DFT results

r2SCAN meta-GGA predicts that B6 Ni3 Sc2 (No. 65) has a C44 of 147 GPa, a C55 of 168 GPa and a C66 of 132 GPa.

r²SCAN+SOC predicts that Ni4 Pt1 (No. 74) has a spin-only magnetisation of 0.70 T.

r²SCAN+rVV10 shifted to the HSE06 gap predicts that BaLaAuS3 (Pnma) has a refractive index extrapolated to infinite wavelength of 2.54, a high-frequency dielectric constant of 6.47, a RI at 589 nm of 2.74, a long-wavelength Δn of 0.076, a birefringence at a wavelength of 589 nm of 0.102 and a photon energy hν at the 1 per micron onset of direct absorption of 2.75 eV.

r²SCAN+rVV10 predicts that Cu1 Sb1 Sc2 Te2 (No. 10) has a bulk modulus B of 58 GPa.

r2SCAN meta-GGA predicts that C15 TaV2 (Fd-3m) has a magnetic moment of 0.00 μB per atom.

HSE06 hybrid DFT gives the (011) surface of MgB2C2 (Pnnm) (ending in C over B, from the bulk band edges) an E_vac − E_CBM of 1.80 eV.

r2SCAN meta-GGA predicts that Ir3 Ni5 (No. 65) has a distance between the nearest nickel and iridium atoms of 2.52 Å and a nearest-neighbour Ni–Ni distance of 2.54 Å.

r2SCAN meta-GGA gives B1 Hf2 Ir4 Ni2 (No. 139) a magnetic moment of 0.00 μB per atom.